lanthanum disulfide [Pnma, No. 62] by an optimally tuned hybrid (PBE-based) -> tuned short-range Hartree–Fock exchange fraction 29.7 %, spatial spread of the Wannier orbital on which the hybrid functional is tuned 2.58 Å²
tellurium trioxide [R3̄c, No. 167] by an optimally tuned hybrid (PBE-based) -> tuned short-range Hartree–Fock exchange fraction 24.5 %, spatial spread of the Wannier orbital on which the hybrid functional is tuned 0.82 Å²
Bi2Ti2O7 [Fd-3m] by an optimally tuned hybrid (PBE-based) -> tuned short-range Hartree–Fock exchange fraction 18.7 %, spatial spread of the Wannier orbital on which the hybrid functional is tuned 1.71 Å²
ilmenite-type ZnGeO3 [R-3] by an optimally tuned hybrid (PBE-based) -> tuned short-range Hartree–Fock exchange fraction 25.7 %, spatial spread of the Wannier orbital on which the hybrid functional is tuned 0.90 Å²
tristrontium silicate [P4/ncc, No. 130] by an optimally tuned hybrid (PBE-based) -> tuned short-range Hartree–Fock exchange fraction 28.0 %, spatial spread of the Wannier orbital on which the hybrid functional is tuned 1.36 Å²
thallium pyrovanadate [P3̄m1, No. 164] by an optimally tuned hybrid (PBE-based) -> tuned short-range Hartree–Fock exchange fraction 17.7 %, spatial spread of the Wannier orbital on which the hybrid functional is tuned 1.48 Å²
BaGaF₅ [P2₁2₁2₁, No. 19] by an optimally tuned hybrid (PBE-based) -> tuned short-range Hartree–Fock exchange fraction 42.5 %, spatial spread of the Wannier orbital on which the hybrid functional is tuned 0.62 Å²
AgHgSeF [Pmma] by an optimally tuned hybrid (PBE-based) -> tuned short-range Hartree–Fock exchange fraction 29.6 %, spatial spread of the Wannier orbital on which the hybrid functional is tuned 2.77 Å²
wurtzite boron arsenide [P6₃mc, No. 186] by an optimally tuned hybrid (PBE-based) -> tuned short-range Hartree–Fock exchange fraction 22.8 %, spatial spread of the Wannier orbital on which the hybrid functional is tuned 3.07 Å²